{"formula": "triclinic Si3B22C4", "sg": "P1, #1", "xc": "DFT (r2SCAN)", "net moment [μB/formula unit]": 0.00}
{"formula": "tetragonal RbCl4F5", "sg": "I4/m, #87", "xc": "DFT (r2SCAN)", "magnetic moment per formula unit [μB]": 0.00}
{"formula": "orthorhombic Mg5NiMnO8", "sg": "Immm, #71", "xc": "DFT (PBE)", "net magnetic moment [μB per formula unit]": 4.94}
{"formula": "monoclinic MnGeS4", "sg": "C2/m, #12", "xc": "r2SCAN+rVV10", "net moment per formula unit [μB]": 0.00}
{"formula": "orthorhombic Sc2Si", "sg": "Pnma, #62", "xc": "DFT (r2SCAN)", "net moment [μB/formula unit]": 1.82}
{"formula": "Li4AgU3S8", "sg": "R-3m", "xc": "DFT (r2SCAN)", "magnetic moment [μB/formula unit]": 7.00}
{"formula": "monoclinic Sc2V2O7", "sg": "C2/m, #12", "xc": "r2SCAN+D3(BJ)", "magnetic moment [μB/formula unit]": 2.00}
{"formula": "monoclinic Na3Li5Fe4O12", "sg": "C2, #5", "xc": "r2SCAN+U", "magnetic moment [μB per formula unit]": 0.00}
{"formula": "Ac2MgO4", "sg": "I4/mmm", "xc": "hybrid DFT (HSE06)", "net magnetic moment [μB per formula unit]": 0.00}
{"formula": "orthorhombic Fe2PtNi4", "sg": "Imm2, #44", "xc": "BEEF-vdW", "remark": "another spin order may be lower", "net magnetic moment [μB per formula unit]": 8.27}
{"formula": "tetragonal Co2PtAl", "sg": "I4/mmm, #139", "xc": "DFT (LDA)", "remark": "another spin order may be lower", "magnetic moment [μB/formula unit]": 2.69}
{"formula": "hexagonal LuAuBe", "sg": "P6_3/mmc, #194", "xc": "DFT (r2SCAN)", "net moment per formula unit [μB]": 0.00}
{"formula": "monoclinic Li3B13N14", "sg": "Pc, #7", "xc": "r2SCANh", "net moment [μB/formula unit]": 0.00}
{"formula": "trigonal KCaAu2P2", "sg": "P-3m1, #164", "xc": "DFT (r2SCAN)", "total spin moment per formula unit [μB]": 0.00}
{"formula": "KBrO4", "sg": "I41/a", "xc": "hybrid DFT (HSE06)", "net magnetic moment per f.u. [μB]": 0.00}
{"formula": "hexagonal V7Cr3Si6", "sg": "P-62m, #189", "xc": "DFT (PBE)", "remark": "another spin order may be lower", "total magnetic moment [μB/formula unit]": 0.86}
{"formula": "orthorhombic Na2ThF6", "sg": "Immm, #71", "xc": "DFT (r2SCAN)", "net magnetic moment [μB/formula unit]": 0.00}
{"formula": "YAl3Te6", "sg": "P-31c", "xc": "r2SCAN+rVV10", "total magnetic moment [μB per formula unit]": 0.00}
{"formula": "monoclinic Rb2Th2O5", "sg": "C2/m, #12", "xc": "DFT (PBE)", "total magnetic moment [μB/formula unit]": 0.00}
{"formula": "IrSb2O5", "sg": "Pc", "xc": "r2SCAN+rVV10", "remark": "the magnetic order is undecided", "net moment per formula unit [μB]": 0.12}
{"formula": "tetragonal Bi2FeAlO6", "sg": "P4/mmm, #123", "xc": "DFT (PBEsol)", "remark": "another spin order may be lower", "net magnetic moment [μB/formula unit]": 1.27}
{"formula": "trigonal AcFeO6Br", "sg": "P312, #149", "xc": "HSE12", "remark": "another spin order may be lower", "total magnetic moment per formula unit [μB]": 2.00}
{"formula": "monoclinic Bi2CoHfO6", "sg": "P2_1/c, #14", "xc": "DFT (r2SCAN)", "total magnetic moment [μB/formula unit]": 0.00}
{"formula": "monoclinic Co3RhNi4Cu6", "sg": "Pm, #6", "xc": "DFT (PBEsol)", "remark": "another spin order may be lower", "total spin moment per formula unit [μB]": 7.63}
{"formula": "CeB2C", "sg": "R-3m", "xc": "DFT (PBE)", "magnetic moment per formula unit [μB]": 0.00}
{"formula": "cubic CsSb2O6", "sg": "Fd-3m, #227", "xc": "r2SCAN+rVV10", "total spin moment per formula unit [μB]": 1.00}
{"formula": "triclinic SrCr2(P2O7)2", "sg": "P-1, #2", "xc": "r2SCAN+U", "magnetic moment [μB/formula unit]": 6.00}
{"formula": "orthorhombic BaCa6Mg6", "sg": "Immm, #71", "xc": "DFT (r2SCAN)", "net magnetic moment per f.u. [μB]": 0.00}
{"formula": "orthorhombic Y3BiN2", "sg": "Immm, #71", "xc": "DFT (r2SCAN)", "net magnetic moment [μB per formula unit]": 0.00}
{"formula": "Ba2Ag2FeO2Se2", "sg": "I4/mmm", "xc": "DFT (r2SCAN)", "total spin moment per formula unit [μB]": 0.00}
{"formula": "cubic BeIn2S4", "sg": "Fd-3m, #227", "xc": "r2SCANh", "magnetic moment per formula unit [μB]": 0.00}
{"formula": "rhombohedral Ba5TeS4", "sg": "R-3m, #166", "xc": "r2SCANh", "magnetic moment [μB/formula unit]": 0.00}